| compound | symmetry | theory | result |
|---|---|---|---|
| DyFePb | Pnma | PBE | volume of the unit cell (12 atoms) 269.8 Å³; volume per atom 22.48 Å³ |
| AlAuInSc | Pmmm | PET-MAD-S 1.6 (machine-learned potential) | volume of the unit cell (4 atoms) 75.71 Å³ |
| PtS4Se2Ta2 | C2/m | rVV10 | conventional cell volume (Z = 2) 377.8 Å³ |
| Lu2O5Zr | C2/c | r2SCAN | volume of the unit cell (Z = 4) 441.6 Å³ |
| Al3NP2 | P3m1 | optB88-vdW | conventional cell volume (6 atoms) 105.0 Å³ |
| Au9In13Sr4 | P-6m2 | r2SCAN | volume of the conventional unit cell 629.2 Å³; number of formula units Z 1 |
| PbYb | P4/mmm | r2SCAN | unit cell volume (Z = 1) 56.62 Å³ |
| BiCu2GaSe4 | I-42m | r2SCAN+rVV10 | volume of the conventional unit cell 387.8 Å³; number of formula units Z 2 |
| Ta2Ru4CoNi | P4/mmm | SevenNet-0 (machine-learned potential) | unit cell volume (8 atoms) 112.8 Å³ |
| Tl4CdI6 | P4/mnc | AM05 | cell volume V (Z = 2) 834.7 Å³ |
| NbPS2Sc | R3m | PBE+D3(BJ) | unit-cell volume (hexagonal axes) 278.7 Å³; number of formula units Z 3 |
| CsLi2Bi | Fm-3m | r2SCAN+rVV10 | cell volume (16 atoms) 467.5 Å³ |
| Al3BN6Sc2 | P3m1 | MACE-MPA-0 (machine-learned potential) | cell volume (12 atoms) 133.9 Å³ |
| ordered InP0.5As0.25Sb0.25 | Cm | PBE | cell volume (16 atoms) 472.8 Å³ |
| AsIn3Sb2 | Imm2 | MACE-MPA-0 (machine-learned potential) | unit cell volume 407.3 Å³; number of atoms in the cell 12; volume per atom 33.94 Å³ |
| cubic CaF6Hf | - | PBE0 | volume of the unit cell 619.8 Å³; number of atoms in the cell 32 |
| Al4LaRh6Y | P6/mmm | rev-vdW-DF2 | conventional cell volume (Z = 1) 207.8 Å³ |
| AlInO3 | Pm-3m | LAK | cell volume 50.07 Å³; number of atoms in the cell 5 |
| Cu5NiS4 | Pmmn | r2SCAN | unit cell volume (20 atoms) 311.4 Å³; volume per atom 15.57 Å³ |
| cubic perovskite calcium zirconate | - | PBE | volume of the unit cell (5 atoms) 70.77 Å³ |
| InMgS4SnTl | I222 | PBEsol | unit cell volume (16 atoms) 384.4 Å³ |
| N2TeZr2 | P-3m1 | HISS | volume of the unit cell (5 atoms) 82.25 Å³; volume per atom 16.45 Å³ |
| Cl6PdTi | I4_122 | r2SCAN+U | volume of the unit cell 4504 Å³; number of atoms in the cell 128; volume per atom 35.19 Å³ |
| L12 InMg3 | - | LDA | unit cell volume 85.23 Å³; number of atoms in the cell 4 |